compound	space group	system	theory	Seebeck coefficient (1e+18 cm⁻³ doping, 900 K) [uV/K]	Seebeck coefficient (1e+19 cm⁻³ doping, 900 K) [uV/K]	Seebeck coefficient (1e+20 cm⁻³ doping, 900 K) [uV/K]
ZrCuSiAs-type LaZnAsO	P4/nmm	electrons	HSE06 + SOC	-500	-306	-141